Simulation summary

## monoclinic BaSc2Si3O10 in P21/m
DFT-r2SCAN results
hole Frohlich coupling: 8.00
mean longitudinal polar phonon: 66 meV

## rhombohedral AgTaWO6 in R3
DFT-r2SCAN results
hole Frohlich coupling: 3.59
hole polaron binding: 294 meV
mean longitudinal polar phonon: 78 meV

## monoclinic Y2Te3 in C2/m
r2SCAN+rVV10 and r2SCAN results
hole Frohlich coupling: 0.945
hole polaron binding: 22 meV
hole polaron mass: 0.47 m_e
mean longitudinal polar phonon: 23 meV

## cubic Sr2P7I in P213
r2SCAN+rVV10 and r2SCAN results
hole Frohlich coupling: 2.95
hole polaron binding: 50 meV
mean longitudinal polar phonon: 16 meV

## monoclinic BiAlS3 in P21/c
r2SCAN+rVV10 and r2SCAN results
hole Frohlich coupling: 1.91
hole polaron binding: 55 meV
hole polaron mass: 1.4 m_e

## triclinic Ca5V3O12F in P-1
DFT-r2SCAN results
hole Frohlich coupling: 9.98
mean longitudinal polar phonon: 53 meV

## orthorhombic Mg3SeS2 in Immm
DFT-r2SCAN results
hole Frohlich coupling: 2.65
hole polaron binding: 124 meV
mean longitudinal polar phonon: 45 meV

## C5H4MgN2O5 in P21
r2SCAN+rVV10 and r2SCAN results
hole Frohlich coupling: 5.66
mean longitudinal polar phonon: 69 meV

## hexagonal Rb2TiF6 in P63mc
DFT-r2SCAN results
hole Frohlich coupling: 21.6
mean longitudinal polar phonon: 35 meV

## orthorhombic Nd3TaO7 in C2221
DFT-r2SCAN results
hole Frohlich coupling: 4.17
hole polaron binding: 303 meV
mean longitudinal polar phonon: 68 meV

## AlNb3(PO4)6 in R3
DFT-r2SCAN results
hole Frohlich coupling: 7.25
mean longitudinal polar phonon: 92 meV